hexagonal cesium erbium sulfide (CsErS2) (space group P63/mmc, no. 194) / DD-r2SCANH (remark: 4f levels left out) / theoretical E_g 3.8 eV
monoclinic bismuth sulfide (Bi2S5) (space group P21, no. 4) / r2SCAN+rVV10 / theoretical E_g 1.6 eV
Ta4AlW5 (space group P4/mmm), +2.4% biaxial strain in the (100) plane / PBEsol / theoretical E_g 0.0 eV
rhombohedral magnesium mercury selenide (Mg3Hg4Se7) (space group R3m, no. 160), ordered R3m structure with 29% unlike-atom pairs / B3LYP+SOC / theoretical E_g 0.7 eV
orthorhombic K3CuGeSi3 (space group Pmn21, no. 31) / r²SCAN / theoretical E_g 1.2 eV
monoclinic GeH3BCl5PSi (space group P21/m, no. 11), at 1 GPa / HSE06+D3(BJ) / theoretical E_g 3.8 eV
tetragonal cobalt hafnium silicide (Co2HfSi2) (space group I4/mmm, no. 139) / BEEF-vdW / theoretical E_g 0.0 eV
tetragonal intermetallic Pd2CuSn (space group P4/mmm, no. 123) / r²SCAN / theoretical E_g 0.0 eV
Li2RhO3 (space group Fddd) / HSE06 / theoretical E_g 1.2 eV
hexagonal intermetallic Ba2Pb (space group P63/mmc, no. 194) / HSE06 / theoretical E_g 0.0 eV
trigonal SrCu2GeS4 (space group P3221, no. 154) / HSEsol / theoretical E_g 2.5 eV [lab value: SrCu2GeS4 (trigonal): band gap 2.8 eV]
Bi2SnTe4 (space group R-3m) / HSE06 (remark: without spin-orbit coupling) / theoretical E_g 0.7 eV
hexagonal scandium nickel telluride (Sc2Ni2Te) (space group P-6m2, no. 187), with the lattice vectors of Y2Ni2Te / HSE12s / theoretical E_g 0.0 eV
monoclinic Mg3FeSi4O12 (space group Pm, no. 6) / r2SCAN+U / theoretical E_g 3.3 eV
Li3RhH6 (space group C2/m) / r²SCAN / theoretical E_g 3.6 eV
orthorhombic thulium chromium sulfide (Tm2CrS4) (space group Pca21, no. 29) / HSE06 (remark: 4f levels left out) / theoretical E_g 1.1 eV